DFT results

When La1 Na1 S1 Se1 [C2/m] is calculated with r2SCAN+D3(BJ)-ATM (remark: doubtful: it includes the strain energy of another functional's geometry), the enthalpy of mixing ΔH_mix from the R-3m end members NaLaSe2 and NaLaS2 is 5.506 meV/atom.